Compound, Space group, Method, Result
rhombohedral PbHgSSe, "R3m, no. 160", PET-MAD-S 1.6 (machine-learned potential), "cell volume (hexagonal axes, 12 atoms) 301.9 Å³"
orthorhombic Ge5Si, "Imm2, no. 44", GFN1-xTB (tight binding), conventional cell volume (Z = 2) 287.3 Å³
tetragonal Ru2YGeP, "I4mm, no. 107", GGA-PBEsol, unit cell volume (10 atoms) 162.7 Å³
IrIn2, P4/mmm, r²SCAN, volume of the conventional unit cell 61.15 Å³; number of atoms in the cell 3
trigonal Ge2Al2O5, "P-3m1, no. 164", DFT-LDA, unit cell volume 95.66 Å³; number of formula units Z 1; volume per atom 10.63 Å³
delafossite AlCuO2, "R-3m, no. 166", B3LYP, cell volume (hexagonal axes) 122.5 Å³; number of formula units Z 3
AgMgIrF6, P-31c, r²SCAN, unit cell volume 254.2 Å³; number of formula units Z 2
tetragonal Al2ZnNi3, "P4/mmm, no. 123", r²SCAN, cell volume (Z = 1) 69.90 Å³
orthorhombic Sn3InCa2, "Cmmm, no. 65", r²SCAN, cell volume V (Z = 2) 323.3 Å³; volume per atom 26.94 Å³
MoSi2-type PdTi2, "I4/mmm, no. 139", rev-vdW-DF2, unit cell volume 95.59 Å³; number of formula units Z 2
Ti2PtNiGe2, R3m, CAM-B3LYP, cell volume V (hexagonal axes) 289.0 Å³; number of atoms in the cell 18
monoclinic BiCaO2Br, "P2_1/m, no. 11", HSEsol, unit-cell volume 204.2 Å³; number of atoms in the cell 10; volume per atom 20.42 Å³
tetragonal BeB2Te4, "I-4, no. 82", r²SCAN+rVV10, unit cell volume (14 atoms) 311.1 Å³
monoclinic Na3BN2, "P2_1/c, no. 14", r²SCAN, unit cell volume 326.2 Å³; number of atoms in the cell 24
tetragonal InLiTe2, "P-4m2, no. 115", r²SCAN+rVV10, unit cell volume 129.7 Å³; number of formula units Z 1; volume per atom 32.42 Å³
CoPb, P4/nmm, r²SCAN, conventional cell volume 83.12 Å³; number of formula units Z 2; volume per atom 20.78 Å³
tetragonal FeMnLaGe2, "I-4m2, no. 119", GGA-PBEsol, volume of the unit cell 171.7 Å³; number of atoms in the cell 10; volume per atom 17.17 Å³
monoclinic Al2KCsTe4, "C2, no. 5", GGA-PBEsol, cell volume V (16 atoms) 605.2 Å³
orthorhombic Pd3PtW2, "Pmm2, no. 25", GGA-PBEsol, unit-cell volume 88.13 Å³; number of atoms in the cell 6
Mg2Zn3SSe4, R3m, HSE, conventional cell volume (hexagonal axes) 709.5 Å³; number of formula units Z 3; volume per atom 23.65 Å³
trigonal TlSbTeO6, "P312, no. 149", GGA-PBEsol, cell volume 149.7 Å³; number of formula units Z 1
monoclinic AgO, "C2/m, no. 12", r²SCAN+rVV10, cell volume V (Z = 4) 103.6 Å³; volume per atom 12.95 Å³
tetragonal TaTlK2Se4, "I-42m, no. 121", GGA-PBEsol, conventional cell volume 491.9 Å³; number of formula units Z 2
rhombohedral Lu2O3, "R3m, no. 160", GGA-PBEsol, unit cell volume (hexagonal axes) 209.8 Å³; number of atoms in the cell 15